DFT results

We ran r2SCAN on Ti2MnCoIr2Ga2 in P-4m2 and found that its calculated band gap with SOC is 0.00 eV.
When CdMgS2 in No. 122 is calculated with HSE06, the electron band mass is 0.24 m0.
We ran r2SCAN+U on CaTaWO6 in No. 102 and found that its C11 is 247 GPa, its C12 is 159 GPa, its C13 is 133 GPa, its C33 is 352 GPa, its C44 is 61.2 GPa and its C66 is 190 GPa.
When UNiSb in No. 194 is calculated with HSE06, the spin polarization near the Fermi level is 37.36 % and the highest spin magnetic moment among all atomic sites is 2.328 μ_B.
When Ge replacing Mo in MoN (molybdenum mononitride) in No. 156 (1 in 18) is calculated with r2SCAN+SOC, the density of states within about 0.4 eV of the Fermi energy is 0.505 states/eV per atom.
When MgSnBi2 in I-42d is calculated with r2SCAN+rVV10, the √⟨u_c²⟩ of Mg at 298 K is 0.180 Å, the rms displacement of Mg perpendicular to c at 298 K is 0.180 Å, the √⟨u_c²⟩ of Sn at 298 K is 0.140 Å, the rms displacement of Sn perpendicular to c at 298 K is 0.159 Å, the √⟨u_c²⟩ of Bi at 298 K is 0.158 Å and the rms displacement of Bi perpendicular to c at 298 K is 0.158 Å.
We ran r2SCAN+rVV10 shifted to the HSE06 gap on NaLi2TaSe4 in No. 111 and found that its ordinary index no at 589 nm (E ⊥ c) is 2.06 and its refractive index for 589 nm light polarised parallel to the c-axis is 2.02.
We ran r2SCAN+rVV10 on ZnSbAs in R3m and found that its theoretical density is 6.72 g/cm3, its formation energy ΔEcp relative to the most competing phases is 284 meV atom⁻¹, its cohesive energy Ec is 2.36 eV atom⁻¹ and its Fermi-level density of states is 0.313 per eV per atom.
When valence-band holes in Li3SmBi2 in No. 164 is calculated with r2SCAN + spin-orbit coupling (remark: The undoped crystal's own electrons and holes change the coefficient by 10 μV/K or more up to 10²⁰ per cm³ at 300 K, up to 10²⁰ at 600 K and up to 10²⁰ at 900 K, and the second set's often at heavier doping and lower temperature too. Those values, of which some even have their sign reversed, hang on the overlap, and on giving electrons and holes the same relaxation time. r2SCAN can close a real gap. In the DFT code and without spin-orbit coupling, HSE06 gives these bands no gap), the thermopower at room temperature for a doping level of 1e+18 cm⁻³ is -14 μV K⁻¹, the thermopower at room temperature for a doping level of 1e+19 cm⁻³ is -13 μV K⁻¹, the thermopower at room temperature for a doping level of 1e+20 cm⁻³ is -8 μV K⁻¹ and the thermopower at room temperature for a doping level of 1e+21 cm⁻³ is 16 μV K⁻¹.
When AgAuZn in P63/mmc is calculated with r2SCAN, the principal component of the electric field gradient at the silver site is -3.04 ×10²¹ V/m², the (Vxx − Vyy)/Vzz at the Ag site is 0.00, the principal component of the electric field gradient at the zinc site is 3.38 ×10²¹ V/m², the (Vxx − Vyy)/Vzz at the Zn site is 0.00, the abs(CQ) for Zn is 9.97 MHz and the highest nuclear quadrupole resonance frequency of zinc is 2.99 MHz.
When Be3Mn4Si3O12Se in No. 218 is calculated with PBEsol (remark: not the ground state), the polycrystalline Poisson's ratio ν (Hill average) is 0.344, the longitudinal acoustic velocity (polycrystalline average) is 7.158 km/s, the transverse wave speed cT in a polycrystalline solid is 3.494 km/s and the elastic Debye temperature θD is 504.1 K.
We ran r2SCAN on GaAl3AsP3 in No. 156 and found that its E_f is -0.66 eV atom⁻¹.
We ran r2SCAN+rVV10 with HSE06 band edges on Fe(110) on Nb2O5(111) (B-type pentoxide structure) and found that its Schottky barrier Φn is 0.42 eV.
We ran r2SCAN on K3NiO2 in No. 136 and found that its principal component of the electric field gradient at the nickel site is -16.4 ×10²¹ V/m², its (Vxx − Vyy)/Vzz at the Ni site is 0.99, its abs(CQ) for Ni is 64.1 MHz, its highest nuclear quadrupole resonance frequency of nickel is 36.9 MHz, its principal component of the electric field gradient at the oxygen site is -4.05 ×10²¹ V/m² and its (Vxx − Vyy)/Vzz at the O site is 0.31.
When F-43m GaP(110) on P-4m2 Ga2AsP(100) [zincblende (110)], fit 3 is calculated with r2SCAN+rVV10, the W_sep is 1.18 J/m2, the distance between the closest film and substrate atoms is 2.24 Å and the interfacial dipole is 0.05 eV.
We ran r2SCAN+U on NiP2O6 (nickel metaphosphate) in No. 15 (at 600 K) and found that its frequency at 50% cumulative lattice thermal conductivity for 100 nm grains is 127 1/cm and its frequency at 90% cumulative lattice thermal conductivity for 100 nm grains is 722 1/cm.